{"formula": "F₃K", "sg": "Pnnm", "case": "temperature: 300", "xc": "PET-OMAD, anharmonic (SCPH), at 300 K (on a structure that the potential relaxed and DFT didn't)", "MLP-based SCPH phonon entropy S_ph at 300 K [J/(mol K)]": 137.2}